| formula | space group | case | method | remark | highest zone-center phonon [cm-1] |
|---|---|---|---|---|---|
| Zn2GaSbO6 | No. 146 | - | DFT-r2SCAN | without LO-TO splitting | 717 |
| CrSnO2 | P63/mmc | +1.5% biaxial strain in the (11-20) plane | DFT-PBEsol | without LO-TO splitting | 524 |
| nickel platinum silicide NiPtSi4 | No. 18 | - | DFT-PBEsol | without LO-TO splitting | 449 |
| antiperovskite Lu3AlC | No. 221 | - | HSEsol | without LO-TO splitting | 412 |